We ran DFT (r2SCAN) on As$_2$Ni$_2$Y (I4/mmm) and found that its imaginary dielectric function ε$_2$ (interband only) at 3 eV is 10 and its imaginary dielectric function ε$_2$ (interband only) at 5 eV is 8.6. We ran DFT (r2SCAN) on CoGeIrTi (I$\bar{4}$m2) and found that its imaginary dielectric function ε$_2$ (interband only) at 0.5 eV is 44, its imaginary dielectric function ε$_2$ (interband only) at 0.75 eV is 27, its imaginary dielectric function ε$_2$ (interband only) at 1 eV is 27, its imaginary dielectric function ε$_2$ (interband only) at 1.25 eV is 32, its imaginary dielectric function ε$_2$ (interband only) at 1.5 eV is 28 and its imaginary dielectric function ε$_2$ (interband only) at 2 eV is 29. When AuZnZr (P6$_3$/mmc) is calculated with DFT (r2SCAN), the imaginary dielectric function ε$_2$ (interband only) at 3 eV is 11 and the imaginary dielectric function ε$_2$ (interband only) at 5 eV is 8.1. We ran DFT (r2SCAN) on NbV3C2P2 (P3m1) and found that its imaginary dielectric function ε$_2$ (interband only) at 0.5 eV is 50, its imaginary dielectric function ε$_2$ (interband only) at 0.75 eV is 38, its imaginary dielectric function ε$_2$ (interband only) at 1 eV is 43, its imaginary dielectric function ε$_2$ (interband only) at 1.25 eV is 34, its imaginary dielectric function ε$_2$ (interband only) at 1.5 eV is 28 and its imaginary dielectric function ε$_2$ (interband only) at 2 eV is 19. When tetragonal HoNiB₄ (I4/mmm) is calculated with DFT (r2SCAN), the imaginary dielectric function ε$_2$ (interband only) at 3 eV is 9.7 and the imaginary dielectric function ε$_2$ (interband only) at 5 eV is 7.4. We ran DFT (r2SCAN) on Ni2In-type GaMnPt and found that its imaginary dielectric function ε$_2$ (interband only) at 0.5 eV is 46, its imaginary dielectric function ε$_2$ (interband only) at 0.75 eV is 19, its imaginary dielectric function ε$_2$ (interband only) at 1 eV is 13, its imaginary dielectric function ε$_2$ (interband only) at 1.25 eV is 11, its imaginary dielectric function ε$_2$ (interband only) at 1.5 eV is 13 and its imaginary dielectric function ε$_2$ (interband only) at 2 eV is 14. We ran DFT (r2SCAN) on CaY5Au6 (Cmmm) and found that its imaginary dielectric function ε$_2$ (interband only) at 0.5 eV is 73, its imaginary dielectric function ε$_2$ (interband only) at 0.75 eV is 44, its imaginary dielectric function ε$_2$ (interband only) at 1 eV is 20, its imaginary dielectric function ε$_2$ (interband only) at 1.25 eV is 10, its imaginary dielectric function ε$_2$ (interband only) at 1.5 eV is 6.1 and its imaginary dielectric function ε$_2$ (interband only) at 2 eV is 5.2. When NiZn$_{16}$Zr$_2$ (R3m) is calculated with DFT (r2SCAN), the imaginary dielectric function ε$_2$ (interband only) at 0.5 eV is 81, the imaginary dielectric function ε$_2$ (interband only) at 0.75 eV is 57, the imaginary dielectric function ε$_2$ (interband only) at 1 eV is 35, the imaginary dielectric function ε$_2$ (interband only) at 1.25 eV is 26, the imaginary dielectric function ε$_2$ (interband only) at 1.5 eV is 24 and the imaginary dielectric function ε$_2$ (interband only) at 2 eV is 21. We ran DFT (r2SCAN) on MgNTi$_3$ (Cmcm) and found that its imaginary dielectric function ε$_2$ (interband only) at 3 eV is 10 and its imaginary dielectric function ε$_2$ (interband only) at 5 eV is 8.0. When PTc$_3$ (I$\bar{4}$2m) is calculated with DFT (r2SCAN), the imaginary dielectric function ε$_2$ (interband only) at 0.5 eV is 113, the imaginary dielectric function ε$_2$ (interband only) at 0.75 eV is 87, the imaginary dielectric function ε$_2$ (interband only) at 1 eV is 67, the imaginary dielectric function ε$_2$ (interband only) at 1.25 eV is 54, the imaginary dielectric function ε$_2$ (interband only) at 1.5 eV is 48 and the imaginary dielectric function ε$_2$ (interband only) at 2 eV is 39. We ran DFT (r2SCAN) on Sc2Si (P-62m) and found that its imaginary dielectric function ε$_2$ (interband only) at 0.5 eV is 18, its imaginary dielectric function ε$_2$ (interband only) at 0.75 eV is 17, its imaginary dielectric function ε$_2$ (interband only) at 1 eV is 15, its imaginary dielectric function ε$_2$ (interband only) at 1.25 eV is 14, its imaginary dielectric function ε$_2$ (interband only) at 1.5 eV is 20 and its imaginary dielectric function ε$_2$ (interband only) at 2 eV is 18. We ran DFT (r2SCAN) on InPtRhZn (Pmmm) and found that its imaginary dielectric function ε$_2$ (interband only) at 0.5 eV is 72, its imaginary dielectric function ε$_2$ (interband only) at 0.75 eV is 50, its imaginary dielectric function ε$_2$ (interband only) at 1 eV is 23, its imaginary dielectric function ε$_2$ (interband only) at 1.25 eV is 19, its imaginary dielectric function ε$_2$ (interband only) at 1.5 eV is 20 and its imaginary dielectric function ε$_2$ (interband only) at 2 eV is 16.